First-principles data

| crystal | symmetry | case | lab value | functional | remark | result |
|---|---|---|---|---|---|---|
| H9 Li5 Pt2 | I4/mcm, No. 140 | - | - | r2SCAN | - | electronic dielectric constant 4.99; ε_ion 16.5; real part of the refractive index 2.23; optical birefringence 0.153; below-gap reflectance 0.146; electronic contribution to the polarizability 19.9 Å³ per formula unit |
| Chevrel-phase YMo6Se8 | - | - | - | r2SCAN | - | CIELAB lightness L* 72; CIELAB a* 0.00; color parameter b* 1; chroma (C*ab) 1 |
| Mg2 S3 Te2 Zn3 | R3m, No. 160 | +2% uniaxial strain along [1-100] | - | PBEsol | - | lowest zone-centre optic mode frequency (negative when imaginary) 26.94 cm^-1 |
| BaAl2TeO6 | Pc | - | - | r2SCAN | - | ρ_calc 5.17 g/cm^3; energy above the convex hull of competing phases 170 meV per atom; E_coh 5.39 eV per atom |
| Ca1 Cl1 Se1 Tl1 | R3m, No. 160 | - | - | r2SCAN+rVV10 | - | atomic volume 29.2 A^3/atom |
| Cr (110) on a Sr-ended SrZrO3 (010) (orthorhombic perovskite type) substrate | - | - | - | r2SCAN+rVV10 with HSE06 band edges | - | electron barrier height 1.35 eV |
| Ir1 Rh5 Zr4 | C2/m, No. 12 | - | - | r2SCAN | - | plasma energy 3.18 eV; Fermi velocity vF (rms) 4.10 ×10⁵ m/s; product of electrical resistivity ρ and carrier mean free path λ 21.3 ×10⁻¹⁶ Ω m²; ħω_p,min 2.69 eV; largest principal plasma frequency 3.69 eV; electrical resistivity times electron mean free path (ρ·λ) for transport along the best axis 16.6 ×10⁻¹⁶ Ω m² |
| Ag1 As3 Pt4 Sr2 | P-4m2, No. 115 | - | - | r2SCAN | - | PDOS(EF) of strontium 4d orbitals per eV per atom of Sr 0.28; PDOS(EF) of platinum 5d orbitals per eV per atom of Pt 0.39; PDOS(EF) of silver 4d orbitals per eV per atom of Ag 0.062; PDOS(EF) of arsenic 4s orbitals per eV per atom of As 0.061; PDOS(EF) of arsenic 4p orbitals per eV per atom of As 0.41 |
| (110)-oriented Ho2 Mn2 O7 surface | Fd-3m, No. 227 | - | - | HSE06, as a correction to r2SCAN+rVV10 | 4f levels left out | surface ionization energy (HSE06) 7.05 eV; surface HSE06 electron affinity 4.29 eV |
| CaAl2Ge2 | P-3m1 | - | - | r2SCAN | - | spectral reflectance R(λ) at 450 nm 52 %; spectral reflectance R(λ) at 550 nm 47 %; spectral reflectance R(λ) at 633 nm 44 %; spectral reflectance R(λ) at 650 nm 44 % |
| (001)-oriented B1 Fe4 Pd5 surface | P1, No. 1 | - | - | learned potential, on a structure that it relaxed and DFT didn't | - | O adsorption energy from a machine-learned potential (geometry optimized with that potential, not DFT) 0.61 eV |
| 3R-InSe | - | at 2 GPa | InSe (rhombohedral, R3m) at ambient pressure: smallest direct gap 1.35 eV | HSE06+D3(BJ) | - | calculated smallest direct gap 1.183 eV |
| LaPt5Al2 | Immm | - | - | r2SCAN | - | B0 165 GPa |
| Mg2 Pt3 Ta1 | P4/mmm, No. 123 | - | - | r2SCAN | - | formation energy from the elements -0.82 eV per atom |
| Cu1 Li1 S2 Se1 Zr1 | Cmcm, No. 63 | - | - | r2SCAN | - | r2SCAN Eg w/o SOC 0.45 eV |
| perovskite MnGeO3 | - | - | - | r2SCAN, by a search for non-collinear orders | - | net moment μ_net with unconstrained spin directions 0.00 μB per formula unit |
| Al1 Mg3 Ni2 | Fd-3m, No. 227 | - | - | r2SCAN | - | total e–ph coupling constant 0.17; relative contribution of the three lowest phonon branches to λ 7 %; superconducting Tc 0.00 K; superconducting critical temperature Tc (anisotropic calculation) 0.00 K; γ (with electron-phonon mass enhancement) 6.4 mJ/(K² mol of formula units); electronic density of states N(EF) for both spin directions 0.38 per eV per atom |
| As1 In3 P1 Sb1 | Pm, No. 6 | Te(As) (site 1 of 2), 1 in 4 | - | PET-OMat-S+D3(BJ) (machine-learned potential) | - | energy of substitution -0.03 eV |
| Co1 Cr2 Ir9 | P4/mmm, No. 123 | - | - | r2SCAN | - | shortest Co–Ir bond length 2.68 Å; shortest Cr–Ir bond length 2.68 Å; Ir–Ir nearest-neighbor distance 2.68 Å |
| Au4 In1 Zn3 | Pmma, No. 51 | - | - | r2SCAN | - | calculated band gap Eg 0.00 eV |
| (110)-oriented Al2 Mo1 Rh3 surface | P4/mmm, No. 123 | 6.1 Å film | - | PBEsol | - | electron work function 4.77 eV |
| Li3Ce3HfS8 | R-3m | - | - | r2SCAN | - | net magnetic moment μ 0.00 μB/atom |
| Tl2CdVF6 | Fm-3m | - | - | HSE06 | - | calculated band gap Eg 1.53 eV |
| rock-salt SnAs | - | - | - | r2SCAN | - | PDOS(EF) of tin 5s orbitals per eV per atom of Sn 0.13; PDOS(EF) of tin 5p orbitals per eV per atom of Sn 0.19; PDOS(EF) of arsenic 4s orbitals per eV per atom of As 0.024; PDOS(EF) of arsenic 4p orbitals per eV per atom of As 0.25 |